ordered Hf0.75Ti0.25C [#221] | G₀W₀@r2SCAN | lifetime of electrons at 2 eV by G0W0: 16.1 fs | inelastic mean free path of electrons at 2 eV by G0W0: 8.1 nm | inelastic mean free path of electrons at 5 eV by G0W0: 1.6 nm | lifetime of holes at 2 eV by G0W0: 14.8 fs | inelastic mean free path of holes at 2 eV by G0W0: 8.3 nm